Computed values

We ran r2SCAN+SOC on holes in SnH5C2PO3 (Cc) and found that its highest power factor over relaxation time (300 K) is 14 ×10¹⁰ W/(m K² s), its highest power factor over relaxation time (600 K) is 18 ×10¹⁰ W/(m K² s) and its highest power factor over relaxation time (900 K) is 20 ×10¹⁰ W/(m K² s).